Computed values

compound  space group  case  method  remark  result
CuPt2O4  I41/a  -  r2SCAN+U  -  formation energy -0.7 eV per atom
MgC2O4 (magnesium oxalate)  P21/c  -  r²SCAN  -  electron effective mass m* 2.70 mₑ
Zr6AlSb2  P-62m  -  r²SCAN  -  electronic density of states N(EF) with SO coupling 0.30 per eV per atom
CrPd9In2  P4/mmm  -  r²SCAN  -  Cr 3d partial density of states at the Fermi level per eV per Cr atom 1.08; Pd 4d partial density of states at the Fermi level per eV per Pd atom 0.76; In 5s partial density of states at the Fermi level per eV per In atom 0.13; In 5p partial density of states at the Fermi level per eV per In atom 0.13
Li2CdI4  P-42m  (001) biaxial strain, ε∥ = +2.4%, ε⊥ = 0  LDA  -  lowest zone-center optical phonon frequency (negative if imaginary) 38.51 cm⁻¹; orientationally averaged electronic relative permittivity εr,∞ 3.983; static refractive index n(0) averaged over directions 1.996; signed birefringence (nε − nω) -0.007
orthorhombic perovskite LaTmO3  -  (100)-oriented surface, top layer 2 O, then LaO  r²SCAN  -  displacement of surface oxygen atoms away from the middle of the slab -0.37 angstrom
orthoferrite SmFeO3  Pnma  at 300 K  r2SCAN+U  -  intragrain lattice thermal conductivity along a for a grain size of 100 nm 3.7 W/m·K; κL ∥ b (within one 100 nm grain) 4.2 W/m·K; c-axis lattice thermal conductivity of a single 100 nm grain 3.9 W/m·K
Ni2Pd  Fd-3m  -  HSE06  -  calculated band gap Eg 0.0 eV
Ba2Cd2As3  C2/m  -  r2SCAN+rVV10  -  4p orbital population per As atom (occupied states) 4.6; barycentre of the filled part of the As 4p band referenced to the valence band edge Ev -2.23 eV
Mo2RhIr  Pmm2  -  r²SCAN  -  interband ε2 averaged over 800–2500 nm 30
BaCu2Zn  R-3m  -  r²SCAN  -  V/N 22 Å³/atom
SrPtGa3  I4mm  -  PBEsol  without LO-TO splitting  highest phonon wavenumber at q = 0 (without LO–TO splitting) 207 cm⁻¹
MnFe  C2/m  -  r²SCAN  -  shortest Fe–Fe bond length 2.42 angstrom; shortest Mn–Mn bond length 2.48 angstrom
LiAgPbN2  P-4m2  -  HSE06  -  calculated band gap Eg 0.0 eV
FeMoO4Cl  P4/nmm  -  r2SCAN+U  -  magnetic moment per atom 0.0 μB per atom
BaMg2F6  Pnma  -  r²SCAN  -  shear modulus G 33 GPa; modulus of elasticity 85 GPa
Y2GaSnGe  Pmmn  -  r²SCAN  -  DOS at the Fermi level 0.44 per eV per atom
Co3N  P6322  -  r²SCAN  -  maximum phonon frequency 608 cm⁻¹; mean vibrational frequency 284 cm⁻¹; Debye temp. (from avg. phonon frequency) 545 K; largest phonon DOS gap 170 cm⁻¹; zero-point energy correction 52.9 meV/atom; specific heat capacity at constant volume cV (T = 298 K) 0.437 J/g·K
Fm-3m GeTe(111) on C2/m As2Te3(001)  -  -  r2SCAN+rVV10 with HSE06 band edges  -  valence band offset Ev(GeTe) − Ev(As2Te3) 0.894 eV; conduction band offset Ec(GeTe) − Ec(As2Te3) 0.510 eV
MnNi3Al2  P4/mmm  -  r²SCAN  -  shear modulus G 56 GPa; modulus of elasticity 151 GPa
YRh2GeSi  I4mm  -  r²SCAN  -  4p orbital population per Ge atom (occupied states) 2.9; occupied Ge 4p band centre relative to EF -3.92 eV; 3p orbital population per Si atom (occupied states) 2.8; occupied Si 3p band centre relative to EF -4.14 eV
NiCu5Ga2  Pbam  -  r²SCAN  -  formation energy -0.1 eV per atom
NbPd12Au3  P4/mmm  -  r²SCAN  -  electric field gradient Vzz at Nb -0.80 ×10²¹ V/m²; Nb quadrupolar asymmetry parameter ηQ 0.00; Nb quadrupolar coupling magnitude 6.20 MHz; highest nuclear quadrupole resonance frequency of niobium 1.03 MHz
henmilite Ca2Cu[B(OH)4]2(OH)4  P-1  -  r²SCAN  -  single-crystal elastic constant C24 5.7 GPa; single-crystal elastic constant C25 3.9 GPa; single-crystal elastic constant C26 1.2 GPa; single-crystal elastic constant C34 -8.3 GPa; single-crystal elastic constant C35 1.3 GPa; single-crystal elastic constant C36 -3.1 GPa
Be12Pd  I4/mmm  Cd_{Pd} defect, 1 of 4 replaced  PBEsol  -  substitution energy E_sub 3.3 eV
Nb2Co12P7  P-6  -  r²SCAN  -  shear modulus G 111 GPa; modulus of elasticity 288 GPa; ν 0.30; D_calc 7.85 g/cm³; B 240 GPa; AU 0.08
brownmillerite-type Ca2MnFeO5  -  -  r2SCAN+U  -  energy above the hull (EAH) 6 meV/atom; D_calc 4.07 g/cm³
F-43m BP(110)/F-43m GaAs(110) heterostructure  -  -  r2SCAN+rVV10 with HSE06 band edges  -  valence band offset Ev(BP) − Ev(GaAs) -0.154 eV; conduction band offset Ec(BP) − Ec(GaAs) 0.491 eV
Mn4FeAl5  P4/mmm  -  PET-OMat-S (machine-learned potential)  doubtful: it relaxed to a cell whose proportions differ from the given one's by over 8%  single-crystal elastic constant C44 119.6 GPa; Poisson's ratio νH in the Hill approximation 0.264; longitudinal acoustic velocity (polycrystalline average) 6.889 km/s; transverse sound velocity vt of the polycrystalline aggregate 3.902 km/s; θD from elastic constants 549.2 K
Cd(VO)2(PO4)2  Fdd2  -  r2SCAN+U  -  incompressibility 131 GPa
amorphous 57.1SiO2-25.7Al2O3-17.1La2O3 (mol%)  -  -  r2SCAN+rVV10  a learned potential made the glass  material density 3.775 g/cm³; modulus of elasticity 81.256 GPa; average cation coordination 4.845; average bond distance 1.993 angstrom; energy of formation ΔEf -3.272 eV per atom
TaCo5  P-62m  -  SevenNet-l3i5 (machine-learned potential)  -  incompressibility 196 GPa